[PET-MAD-S 1.6 (machine-learned potential)] Na4BrCl3 (Pm-3m): enthalpy of mixing ΔH_mix from the Fm3̄m end members NaBr and NaCl = 10.55 meV/atom